Ca3Pt2AuAs3 (P-6m2) was studied in DFT (PBEsol), where its cell volume equals 191.2 Å³ and its number of atoms in the cell equals 9.